DFT results

Nb2Mn21B6 in Fm-3m
functional: r²SCAN
volume of the conventional unit cell (116 atoms): 1313 Å³
volume per atom: 11.32 Å³

Be3CdS3Se in R3m
functional: DFT-LDA
volume of the conventional unit cell (hexagonal axes): 401.1 Å³
number of formula units Z: 3

Ga₂PdRhTi₂ in P-6m2
functional: TM
volume of the conventional unit cell: 87.91 Å³
number of formula units Z: 1

diniobium carbide in P-3m1
functional: BLYP
volume of the conventional unit cell: 44.09 Å³
number of atoms in the cell: 3
volume per atom: 14.70 Å³

NbTaTi₂C₄ in I-4m2
functional: r²SCAN
volume of the conventional unit cell: 170.9 Å³
number of formula units Z: 2

NiNa₄O₄ in P4₂/nmc
functional: r²SCAN
volume of the conventional unit cell: 281.5 Å³
number of atoms in the cell: 18

Sn₂ZnHgO₆ in R3
functional: optB88-vdW
volume of the conventional unit cell (hexagonal axes, 30 atoms): 388.4 Å³

Ti5Zn in P4/mmm
functional: GGA-PBEsol
volume of the conventional unit cell: 96.83 Å³
number of atoms in the cell: 6

TiAuAl in P-6m2
functional: MACE-MPA-0 (machine-learned potential)
volume of the conventional unit cell (Z = 1): 50.62 Å³

Ga₂InBAs₃P in Cm
functional: PET-OMat-S (machine-learned potential)
volume of the conventional unit cell (Z = 2): 347.6 Å³

Ba2ScTaO6 in Pmm2
functional: MACE-MPA-0 (machine-learned potential)
volume of the conventional unit cell: 145.4 Å³
number of atoms in the cell: 10
volume per atom: 14.54 Å³

GaFe₂YC in Cmcm
functional: r²SCAN
volume of the conventional unit cell (20 atoms): 286.0 Å³
volume per atom: 14.30 Å³

MnCs₂O₃ in Cmcm
functional: r2SCAN+U
volume of the conventional unit cell: 503.8 Å³
number of atoms in the cell: 24

CrB-type calcium monosilicide
functional: GGA-PBE
volume of the conventional unit cell: 190.2 Å³
number of formula units Z: 4

hexagonal Pd₂Ge
functional: r2SCAN+SOC
volume of the conventional unit cell (9 atoms): 135.3 Å³

terbium(III) bromide in P6₃/mmc
functional: r2SCAN+rVV10
volume of the conventional unit cell (Z = 2): 300.7 Å³

Co₃RuMoTi in R3m
functional: PET-OMat-S (machine-learned potential)
volume of the conventional unit cell (hexagonal axes): 231.8 Å³
number of formula units Z: 3

Ta₃Sc₆C₆S₂Br in P-3m1
functional: r²SCAN
volume of the conventional unit cell: 248.8 Å³
number of atoms in the cell: 18
volume per atom: 13.82 Å³

HZO in Pmmn
functional: DFT-LDA
volume of the conventional unit cell (12 atoms): 128.0 Å³

Mg₅AgLa in P4/mmm
functional: WC
volume of the conventional unit cell: 175.4 Å³
number of atoms in the cell: 7

YScB2N4 in Cm
functional: r²SCAN
volume of the conventional unit cell: 195.8 Å³
number of formula units Z: 2

MoNb₃CN₂ in Immm
functional: PET-OMat-S (machine-learned potential)
volume of the conventional unit cell (Z = 2): 168.7 Å³
volume per atom: 12.05 Å³

Bi₂MgO₆ in C2/m
functional: SevenNet-l3i5 (machine-learned potential)
volume of the conventional unit cell (Z = 2): 260.7 Å³

Cu2Co3Ni3 in P4mm
functional: GGA-PBEsol
volume of the conventional unit cell: 84.98 Å³
number of formula units Z: 1